First-principles data

Calculations on NaZnP in P4/nmm, no. 129 with PET-OMAD-S (machine-learned potential) yield a unit cell volume (Z = 2) of 110.2 Å³.